Computed values

When CuHgZnGaTe4 in I-4 (temperature: 600, bands: hse06, carriers: holes, doping: 19) is calculated with perturbation theory (r²SCAN), the electronic relative permittivity εel provided to AMSET is 11.1.
We ran perturbation theory (r²SCAN) on MgSiAsP in I212121 and found that its electronic relative permittivity εel provided to AMSET is 8.2.
When kawazulite (Bi2Te2Se) (temperature: 300, bands: hse06, carriers: holes, doping: 19) is calculated with perturbation theory (r²SCAN), the electronic relative permittivity εel provided to AMSET is 19.0.
We ran perturbation theory (r²SCAN) on Cd2Se3S in Pm and found that its electronic relative permittivity εel provided to AMSET is 8.3.
When Th2Se5 (thorium selenide) in Pbcn is calculated with perturbation theory (r²SCAN), the electronic relative permittivity εel provided to AMSET is 19.4.
We ran perturbation theory (r²SCAN) on Mg2NbN3 in P21/c (temperature: 600, bands: hse06, carriers: holes, doping: 19) and found that its electronic relative permittivity εel provided to AMSET is 7.5.
When ScSeS in P-1 is calculated with perturbation theory (r²SCAN), the electronic relative permittivity εel provided to AMSET is 9.5.
When Zn3BeTe4 in P-43m is calculated with perturbation theory (r²SCAN), the electronic relative permittivity εel provided to AMSET is 7.6.